Cu2MgSnSe4 (copper magnesium tin selenide) in I-42m, No. 121
functional: HSEsol
volume of the unit cell: 376.0 Å³
number of formula units Z: 2
volume per atom: 23.50 Å³